{"formula": "TiNi₄Cu₃", "sg": "I4/mmm, No. 139", "xc": "r2SCAN meta-GGA", "E above hull [meV per atom]": 93, "E_coh [eV atom⁻¹]": 4.51, "total DOS at the Fermi energy [per eV per atom]": 0.63, "band-structure Sommerfeld coefficient γ_band [mJ/(mol K²)]": 11.84, "theoretical density [g/cc]": 8.67}
{"formula": "Mg₉ZnGa₂", "sg": "P4/mmm, No. 123", "xc": "r2SCAN meta-GGA", "E above hull [meV per atom]": 50, "E_coh [eV atom⁻¹]": 1.93, "total DOS at the Fermi energy [per eV per atom]": 0.36, "band-structure Sommerfeld coefficient γ_band [mJ/(mol K²)]": 10.3, "theoretical density [g/cc]": 2.94}
{"formula": "MgHfCo₂", "sg": "Fm3̄m, No. 225", "xc": "r2SCAN meta-GGA", "E above hull [meV per atom]": 78, "E_coh [eV atom⁻¹]": 4.53, "total DOS at the Fermi energy [per eV per atom]": 0.37, "band-structure Sommerfeld coefficient γ_band [mJ/(mol K²)]": 3.44, "theoretical density [g/cc]": 9.10, "E_form (SOC) [eV atom⁻¹]": -0.152}
{"formula": "Heusler YPd₂Pb", "xc": "r2SCAN meta-GGA", "E above hull [meV per atom]": 11, "E_coh [eV atom⁻¹]": 4.53, "total DOS at the Fermi energy [per eV per atom]": 0.46, "band-structure Sommerfeld coefficient γ_band [mJ/(mol K²)]": 4.36, "theoretical density [g/cc]": 10.55, "E_form (SOC) [eV atom⁻¹]": -0.727}
{"formula": "CaFeB4", "sg": "Pbam", "xc": "r2SCAN meta-GGA", "E above hull [meV per atom]": 48, "E_coh [eV atom⁻¹]": 5.60, "total DOS at the Fermi energy [per eV per atom]": 0.019, "band-structure Sommerfeld coefficient γ_band [mJ/(mol K²)]": 0.24, "theoretical density [g/cc]": 4.09}
{"formula": "Ti₃Rh₃Ge₂Si", "sg": "P6̄2m, No. 189", "xc": "r2SCAN meta-GGA", "E above hull [meV per atom]": 5, "E_coh [eV atom⁻¹]": 5.65, "total DOS at the Fermi energy [per eV per atom]": 1.00, "band-structure Sommerfeld coefficient γ_band [mJ/(mol K²)]": 21.33, "theoretical density [g/cc]": 7.83}
{"formula": "Pd₁₂AgBi₃", "sg": "P4/mmm, No. 123", "xc": "r2SCAN meta-GGA", "E above hull [meV per atom]": 2, "E_coh [eV atom⁻¹]": 3.89, "total DOS at the Fermi energy [per eV per atom]": 0.31, "band-structure Sommerfeld coefficient γ_band [mJ/(mol K²)]": 11.7, "theoretical density [g/cc]": 12.44, "E_form (SOC) [eV atom⁻¹]": -0.159}
{"formula": "Y₃Sn₄", "sg": "Cmcm, No. 63", "xc": "r2SCAN meta-GGA", "E above hull [meV per atom]": 13, "E_coh [eV atom⁻¹]": 4.38, "total DOS at the Fermi energy [per eV per atom]": 0.32, "band-structure Sommerfeld coefficient γ_band [mJ/(mol K²)]": 5.32, "theoretical density [g/cc]": 6.41, "E_form (SOC) [eV atom⁻¹]": -0.750}
{"formula": "Sc8CP3S3", "sg": "R-3m", "xc": "r2SCAN meta-GGA", "E above hull [meV per atom]": 43, "E_coh [eV atom⁻¹]": 5.59, "total DOS at the Fermi energy [per eV per atom]": 0.49, "band-structure Sommerfeld coefficient γ_band [mJ/(mol K²)]": 17.4, "theoretical density [g/cc]": 3.32}
{"formula": "Rh₅Pt", "sg": "P4/mmm, No. 123", "xc": "r2SCAN meta-GGA", "E above hull [meV per atom]": 7, "E_coh [eV atom⁻¹]": 5.49, "total DOS at the Fermi energy [per eV per atom]": 1.36, "band-structure Sommerfeld coefficient γ_band [mJ/(mol K²)]": 19.26, "theoretical density [g/cc]": 14.05, "E_form (SOC) [eV atom⁻¹]": -0.012}
{"formula": "Zr₃NiRhAuZn₃", "sg": "P6̄, No. 174", "xc": "r2SCAN meta-GGA", "E above hull [meV per atom]": 8, "E_coh [eV atom⁻¹]": 4.45, "total DOS at the Fermi energy [per eV per atom]": 0.54, "band-structure Sommerfeld coefficient γ_band [mJ/(mol K²)]": 11.52, "theoretical density [g/cc]": 9.11, "E_form (SOC) [eV atom⁻¹]": -0.574}
{"formula": "VMo2Cr6", "sg": "C2/m", "xc": "r2SCAN meta-GGA", "E above hull [meV per atom]": 113, "E_coh [eV atom⁻¹]": 4.03, "total DOS at the Fermi energy [per eV per atom]": 0.34, "band-structure Sommerfeld coefficient γ_band [mJ/(mol K²)]": 7.20, "theoretical density [g/cc]": 7.54}
{"formula": "MnPd6Pt", "sg": "Fm-3m", "xc": "r2SCAN meta-GGA", "E above hull [meV per atom]": 0.0, "E_coh [eV atom⁻¹]": 4.41, "total DOS at the Fermi energy [per eV per atom]": 0.98, "band-structure Sommerfeld coefficient γ_band [mJ/(mol K²)]": 18.56, "theoretical density [g/cc]": 12.35, "E_form (SOC) [eV atom⁻¹]": -0.222}
{"formula": "Zr₄PN₂", "sg": "Cmcm, No. 63", "xc": "r2SCAN meta-GGA", "E above hull [meV per atom]": 97, "E_coh [eV atom⁻¹]": 6.67, "total DOS at the Fermi energy [per eV per atom]": 0.41, "band-structure Sommerfeld coefficient γ_band [mJ/(mol K²)]": 6.72, "theoretical density [g/cc]": 6.69}
{"formula": "Ba₄Ag₃Au", "sg": "Pm, No. 6", "xc": "r2SCAN meta-GGA", "E above hull [meV per atom]": 0.0, "E_coh [eV atom⁻¹]": 2.92, "total DOS at the Fermi energy [per eV per atom]": 0.64, "band-structure Sommerfeld coefficient γ_band [mJ/(mol K²)]": 12.16, "theoretical density [g/cc]": 6.27, "E_form (SOC) [eV atom⁻¹]": -0.397}
{"formula": "CaNi₂Zn₃", "sg": "P6/mmm, No. 191", "xc": "r2SCAN meta-GGA", "E above hull [meV per atom]": 0.0, "E_coh [eV atom⁻¹]": 2.94, "total DOS at the Fermi energy [per eV per atom]": 0.50, "band-structure Sommerfeld coefficient γ_band [mJ/(mol K²)]": 7.14, "theoretical density [g/cc]": 6.37}